According to r²SCAN, Nb2S5 (No. 11) has a S p contribution to the DOS at the Fermi level of 29 %.